Calculated properties

- Ba3SrTa2O9 (space group P63/m): HSE net moment per formula unit 0.00 μB
- Li₃Ce₃HfS₈ (space group #166): r²SCAN net magnetic moment 0.00 μB/formula unit
- Ra(N₃)F (space group #129): HSE total magnetic moment 0.00 μB per formula unit
- CaHf2N3 (space group P-3m1): r²SCAN magnetic moment 0.00 μB per formula unit
- Ba₃PtSe₅ (space group #193): r²SCAN+rVV10 magnetic moment per formula unit 0.00 μB
- NaGdCu₆O₈ (space group #200): r²SCAN+U magnetic moment 0.00 μB/formula unit
- lawrencite (FeCl₂) (space group #166): r²SCAN+D3 (remark: D3 may have made this false; in its own antiferromagnetic order) magnetic moment per formula unit 0.00 μB
- ZrTiNb₂I₁₂ (space group #12): MS-B86bl (remark: another spin order may be lower) total magnetic moment per formula unit 0.76 μB
- AgBeGaTe₃ (space group #9): r²SCAN+rVV10 net magnetic moment 0.00 μB per formula unit
- NaBi₃O₄Br₂ (space group #38): r²SCAN magnetic moment 0.00 μB/formula unit
- Li2NiW2O8 (space group P-1): r²SCAN+U total magnetic moment per formula unit 0.00 μB
- InAs (space group P42/mnm): r²SCAN+rVV10 total spin moment per formula unit 0.00 μB
- LiLuPb (space group #194): r²SCAN magnetic moment 0.00 μB per formula unit
- Na₄MgHgF₈ (space group #10): r²SCAN+rVV10 total magnetic moment per formula unit 0.00 μB
- BaZn(BO₃)F (space group #174): r²SCAN+rVV10 magnetic moment 0.00 μB/formula unit
- CuAu-ordered CuAlSe₂ (space group #115): HSE net magnetisation per formula unit 0.00 μ_B
- BaGdO₃ (space group #167): GGA-PBEsol M_tot 6.0 μB per formula unit
- Be2GeO4 (space group I-42m): r²SCAN magnetic moment 0.00 μB per formula unit
- MnCdS2 (space group P-4m2): DFT-LDA (remark: not the ground state) total magnetic moment 5.0 μB per formula unit
- RbCdSbTe₃ (space group #36): r²SCAN+rVV10 magnetic moment per formula unit 0.00 μB
- Co3NiCu6 (space group C2): HSE (remark: another spin order may be lower) net moment 6.97 μB/formula unit
- MnAu₅Al (space group #123): GGA-PBEsol total magnetic moment per formula unit 0.00 μB
- CeAgP₄O₁₂ (space group #14): r²SCAN+U (remark: the magnetic order is undecided) net magnetisation per formula unit 1.00 μ_B
- GdCuO₂ (space group #194): PBEsol+SOC (remark: other calculations of this phase find no net moment) magnetic moment 6.95 μB/formula unit
- Co₂I₃Cl (space group #5): r²SCAN+rVV10 total magnetic moment 0.00 μB/formula unit
- Mn2Ni4PtPd (space group Pmmm): GGA-PBEsol (remark: another spin order may be lower) magnetic moment 9.33 μB per formula unit
- MgBeF₄ (space group #63): r²SCAN+rVV10 magnetic moment 0.00 μB per formula unit
- Ti₃VO₆ (space group #146): r²SCAN total spin moment 1.01 μB per formula unit
- CdSnN2 (space group Pna21): r²SCAN M_tot 0.00 μB per formula unit
- Cu₂FeInS₄ (space group #121): r²SCAN total spin moment per formula unit 0.00 μB
- Rb₃LuO₃ (space group #12): HSE net magnetisation per formula unit 0.00 μ_B
- Li₄Sr₃Si₂N₆ (space group #12): r²SCAN total magnetic moment 0.00 μB per formula unit